Q: What does r2SCAN+rVV10 with HSE06 band edges give for P4/nmm ThOTe(001) on P63/mmc Li3P(10-11)?
A: The valence offset (film less substrate) is -0.542 eV and the conduction offset (film less substrate) is -1.29 eV.

Task: estimate the r2SCAN+rVV10 with HSE06 band edges result for the MgRh₂O₄(111) [Fd3̄m]/ScAl₃C₃(0001) [P6₃/mmc] interface.
Answer: valence offset (film less substrate) -2.24 eV and conduction offset (film less substrate) 0.149 eV

Task: estimate the r2SCAN+rVV10 with HSE06 band edges result for the ZnTe(110) [F4̄3m]/La₂O₂Te(103) [I4/mmm] interface.
Answer: valence offset (film less substrate) 0.0434 eV and conduction offset (film less substrate) -0.540 eV

Q: What does r2SCAN+rVV10 with HSE06 band edges give for the Cs₂O(0001) [R3̄m]/BaB₂O₄(112̄0) [R3c] interface?
A: The valence offset (film less substrate) is 3.02 eV and the conduction offset (film less substrate) is -1.44 eV.

Q: What does r2SCAN+rVV10 with HSE06 band edges give for the BaTiO₃(010) [Amm2]/CaTiO₃(001) [Pnma] interface?
A: The valence offset (film less substrate) is 0.16 eV and the conduction offset (film less substrate) is -0.25 eV.

Task: estimate the r2SCAN+rVV10 with HSE06 band edges result for the ScN(100) [Fm3̄m]/WSe₂(0001) [P6₃/mmc] interface.
Answer: valence offset (film less substrate) 0.478 eV and conduction offset (film less substrate) -0.0144 eV

Task: estimate the r2SCAN+rVV10 with HSE06 band edges result for the ZrO₂(100) [P4₂/nmc]/Li₂Te(110) [Fm3̄m] interface.
Answer: valence offset (film less substrate) -3.07 eV and conduction offset (film less substrate) -0.30 eV

Task: estimate the r2SCAN+rVV10 with HSE06 band edges result for the C(110) [Fd3̄m]/ScAlN₂(110) [Pmc2₁] [wurtzite (10-10)] interface, coincidence cell 2.
Answer: valence offset (film less substrate) 1.23 eV and conduction offset (film less substrate) 2.32 eV

Task: estimate the r2SCAN+rVV10 with HSE06 band edges result for C2/m Y2Si2O7(010) on Fdd2 Au2O3(110).
Answer: valence offset (film less substrate) -1.06 eV and conduction offset (film less substrate) 3.06 eV

Q: What does r2SCAN+rVV10 with HSE06 band edges give for the CuGaS₂(101) [I4̄2d]/MoTe₂(0001) [P6₃/mmc] interface?
A: The valence offset (film less substrate) is -0.256 eV and the conduction offset (film less substrate) is 0.720 eV.

Q: What does r2SCAN+rVV10 with HSE06 band edges give for P4/nmm BaHI(001) on Fd-3m Ge(111)?
A: The valence offset (film less substrate) is -1.99 eV and the conduction offset (film less substrate) is 0.831 eV.

Q: What does r2SCAN+rVV10 with HSE06 band edges give for the NaCl(100) [Fm3̄m]/PbClF(001) [P4/nmm] interface, coincidence cell 2?
A: The valence offset (film less substrate) is 0.591 eV and the conduction offset (film less substrate) is 2.99 eV.